DFT results

Sr2MnTe3 (Pnma, #62) by r2SCAN+rVV10 => conduction-band effective mass 0.75 mₑ